monoclinic Rb2KScF6 (#14) by r2SCAN → isochoric specific heat at 298 K 0.608 J/(g K)
alpha-quartz-type BAsO4 by r2SCAN → isochoric specific heat at 298 K 0.590 J/(g K)
orthorhombic InAlS3 (#36) by r2SCAN+rVV10 → isochoric specific heat at 298 K 0.465 J/(g K)
orthorhombic Al5P3S3 (#25) by r2SCAN → isochoric specific heat at 298 K 0.699 J/(g K)
AgAlS2 (Pna21) by r2SCAN → isochoric specific heat at 298 K 0.440 J/(g K)
trigonal CoBr2 (#164) by r2SCAN+U+rVV10 → isochoric specific heat at 298 K 0.330 J/(g K)
trigonal BaSr2S3 (#164) by r2SCAN+rVV10 → isochoric specific heat at 298 K 0.348 J/(g K)
CaLa2B10O19 (C2) by r2SCAN → isochoric specific heat at 298 K 0.585 J/(g K)
orthorhombic La2HfSe5 (#62) by r2SCAN → isochoric specific heat at 298 K 0.226 J/(g K)
CuMg30AlO32 (P4/mmm) by r2SCAN → isochoric specific heat at 298 K 0.883 J/(g K)
tetragonal KSrAsO4·8H2O (#109) by r2SCAN → isochoric specific heat at 298 K 0.974 J/(g K)
monoclinic Bi12MnO20 (#5) by r2SCAN+U → isochoric specific heat at 298 K 0.240 J/(g K)